Simulation summary

BaCa₂LaCo (space group P4/mmm, #123) by r²SCAN => Ba 5d contribution to N(EF) in states per eV per Ba atom 0.74, Ca 3d contribution to N(EF) in states per eV per Ca atom 0.27, La 5d contribution to N(EF) in states per eV per La atom 0.57, La 4f contribution to N(EF) in states per eV per La atom 0.041, Co 3d contribution to N(EF) in states per eV per Co atom 0.23
Mg₂Cu₄Zn₃ (space group C2/m, #12) by r²SCAN => Cu 3d contribution to N(EF) in states per eV per Cu atom 0.060, Zn 3d contribution to N(EF) in states per eV per Zn atom 0.006
Dy₂Zn₁₇ (space group P6₃/mmc, #194) by r²SCAN => Dy 5d contribution to N(EF) in states per eV per Dy atom 0.74, Zn 3d contribution to N(EF) in states per eV per Zn atom 0.006
Sc₂ZrNiIr₂Al₃ (space group Amm2, #38) by r²SCAN => Sc 3d contribution to N(EF) in states per eV per Sc atom 0.73, Zr 4d contribution to N(EF) in states per eV per Zr atom 0.92, Ni 3d contribution to N(EF) in states per eV per Ni atom 0.48, Ir 5d contribution to N(EF) in states per eV per Ir atom 0.44, Al 3p contribution to N(EF) in states per eV per Al atom 0.52
Ba2Pt6SnGe (space group C2/m) by r²SCAN => Ba 5d contribution to N(EF) in states per eV per Ba atom 0.15, Pt 5d contribution to N(EF) in states per eV per Pt atom 0.19, Sn 5s contribution to N(EF) in states per eV per Sn atom 0.027, Sn 5p contribution to N(EF) in states per eV per Sn atom 0.31, Ge 4s contribution to N(EF) in states per eV per Ge atom 0.024, Ge 4p contribution to N(EF) in states per eV per Ge atom 0.30
Hf₂Mn (space group P3̄m1, #164) by r²SCAN => Hf 5d contribution to N(EF) in states per eV per Hf atom 0.36, Mn 3d contribution to N(EF) in states per eV per Mn atom 0.27
SrScIn₂ (space group P4/mmm, #123) by r²SCAN => Sr 4d contribution to N(EF) in states per eV per Sr atom 0.45, Sc 3d contribution to N(EF) in states per eV per Sc atom 0.94, In 5s contribution to N(EF) in states per eV per In atom 0.052, In 5p contribution to N(EF) in states per eV per In atom 0.37
YSc₂NiCu₂Al₃ (space group Amm2, #38) by r²SCAN => Y 4d contribution to N(EF) in states per eV per Y atom 0.96, Sc 3d contribution to N(EF) in states per eV per Sc atom 1.03, Ni 3d contribution to N(EF) in states per eV per Ni atom 0.43, Cu 3d contribution to N(EF) in states per eV per Cu atom 0.12, Al 3p contribution to N(EF) in states per eV per Al atom 0.54
Cs₂BeVS₄ (space group Fddd, #70) by r²SCAN+rVV10 => V 3d contribution to N(EF) in states per eV per V atom 1.89, S 3p contribution to N(EF) in states per eV per S atom 0.21
La₂Rh₄Ge₃Sb (space group P4̄m2, #115) by r²SCAN => La 5d contribution to N(EF) in states per eV per La atom 0.60, La 4f contribution to N(EF) in states per eV per La atom 0.065, Rh 4d contribution to N(EF) in states per eV per Rh atom 0.43, Ge 4s contribution to N(EF) in states per eV per Ge atom 0.041, Ge 4p contribution to N(EF) in states per eV per Ge atom 0.35, Sb 5s contribution to N(EF) in states per eV per Sb atom 0.035
Sr₄Pt₂Ag (space group R3̄m, #166) by r²SCAN => Sr 4d contribution to N(EF) in states per eV per Sr atom 0.66, Pt 5d contribution to N(EF) in states per eV per Pt atom 0.13, Ag 4d contribution to N(EF) in states per eV per Ag atom 0.011
TaVSe₃ (space group C2/m, #12) by r²SCAN+rVV10 => Ta 5d contribution to N(EF) in states per eV per Ta atom 0.18, V 3d contribution to N(EF) in states per eV per V atom 0.47, Se 4p contribution to N(EF) in states per eV per Se atom 0.053
Ba₇Ca₂ (space group P6̄2m, #189) by r²SCAN => Ba 5d contribution to N(EF) in states per eV per Ba atom 0.79, Ca 3d contribution to N(EF) in states per eV per Ca atom 0.49
Hg2TeSe (space group I-42d) by r²SCAN+rVV10 => Hg 5d contribution to N(EF) in states per eV per Hg atom 0.001, Te 5s contribution to N(EF) in states per eV per Te atom 0.00, Te 5p contribution to N(EF) in states per eV per Te atom 0.011, Se 4p contribution to N(EF) in states per eV per Se atom 0.009
Rh2SnGe (space group Pmmn) by r²SCAN => Rh 4d contribution to N(EF) in states per eV per Rh atom 0.28, Sn 5s contribution to N(EF) in states per eV per Sn atom 0.039, Sn 5p contribution to N(EF) in states per eV per Sn atom 0.23, Ge 4s contribution to N(EF) in states per eV per Ge atom 0.054, Ge 4p contribution to N(EF) in states per eV per Ge atom 0.19
YAu₃Zn₉ (space group C2/m, #12) by r²SCAN => Y 4d contribution to N(EF) in states per eV per Y atom 1.24, Au 5d contribution to N(EF) in states per eV per Au atom 0.093, Zn 3d contribution to N(EF) in states per eV per Zn atom 0.007
La₃CuAu₃ (space group Imm2, #44) by r²SCAN => La 5d contribution to N(EF) in states per eV per La atom 1.23, La 4f contribution to N(EF) in states per eV per La atom 0.12, Cu 3d contribution to N(EF) in states per eV per Cu atom 0.063, Au 5d contribution to N(EF) in states per eV per Au atom 0.053
Y2Au2Pb (space group P42/mnm) by r²SCAN => Y 4d contribution to N(EF) in states per eV per Y atom 0.41, Au 5d contribution to N(EF) in states per eV per Au atom 0.030, Pb 6s contribution to N(EF) in states per eV per Pb atom 0.026, Pb 6p contribution to N(EF) in states per eV per Pb atom 0.21
LaRh2As2 (space group C2/m) by r²SCAN => La 5d contribution to N(EF) in states per eV per La atom 0.58, La 4f contribution to N(EF) in states per eV per La atom 0.083, Rh 4d contribution to N(EF) in states per eV per Rh atom 0.40, As 4s contribution to N(EF) in states per eV per As atom 0.032, As 4p contribution to N(EF) in states per eV per As atom 0.24
IrPt₂Ge₄ (space group C2/m, #12) by r²SCAN => Ir 5d contribution to N(EF) in states per eV per Ir atom 0.31, Pt 5d contribution to N(EF) in states per eV per Pt atom 0.14, Ge 4s contribution to N(EF) in states per eV per Ge atom 0.033, Ge 4p contribution to N(EF) in states per eV per Ge atom 0.19
Sc₃Ni₅Ga₆ (space group Pmmn, #59) by r²SCAN => Sc 3d contribution to N(EF) in states per eV per Sc atom 0.70, Ni 3d contribution to N(EF) in states per eV per Ni atom 0.49, Ga 4s contribution to N(EF) in states per eV per Ga atom 0.036, Ga 4p contribution to N(EF) in states per eV per Ga atom 0.38
Hf₃Zr₂Ge₃ (space group P6₃/mcm, #193) by r²SCAN => Hf 5d contribution to N(EF) in states per eV per Hf atom 0.50, Zr 4d contribution to N(EF) in states per eV per Zr atom 0.67, Ge 4s contribution to N(EF) in states per eV per Ge atom 0.006, Ge 4p contribution to N(EF) in states per eV per Ge atom 0.074
K₃Pd₃P₂ (space group R3̄m, #166) by r²SCAN => Pd 4d contribution to N(EF) in states per eV per Pd atom 0.41, P 3p contribution to N(EF) in states per eV per P atom 1.04
Ba₂Zn₃In (space group Fmmm, #69) by r²SCAN => Ba 5d contribution to N(EF) in states per eV per Ba atom 1.08, Zn 3d contribution to N(EF) in states per eV per Zn atom 0.008, In 5s contribution to N(EF) in states per eV per In atom 0.039, In 5p contribution to N(EF) in states per eV per In atom 1.44